Formula & Space group & System & Method & Result \\
\hline
Cu2SiSe1.5S1.5 & Cc, monoclinic & random alloy & hybrid DFT (HSE06) & gaps to the conduction edge at other points (zone-boundary point k = (0, 1, 0)) 2.15 eV; gaps to the conduction edge at other points (near k = (0.6, 0, −0.59)) 2.29 eV; gaps to the conduction edge at other points (zone-boundary point k = (0.5, 0.5, −0.5)) 2.31 eV \\
CaSn0.75Zr0.25O3 & Pnma, orthorhombic & random alloy & hybrid DFT (HSE06) & gaps to the conduction edge at other points (near k = (0, 0.28, 0)) 5.07 eV \\
Mg0.367Zn0.633SiAs2 & I-42d, tetragonal & random alloy & hybrid DFT (HSE06) & gaps to the conduction edge at other points (near k = (0.07, 0, 1)) 1.99 eV; gaps to the conduction edge at other points (zone-boundary point k = (0.5, 0.5, 0)) 2.14 eV \\
Ba0.233Sr0.767S3 & P-421m, tetragonal & random alloy & hybrid DFT (HSE06) & gaps to the conduction edge at other points (near k = (0, 0, 0.13)) 2.58 eV \\